Simulation summary

formula  symmetry  method  spin polarisation at Fermi level [%]
LiGdSn  P63mc  r2SCAN meta-GGA  2
copper manganite (CuMn2O4)  Imma  r2SCAN+U  100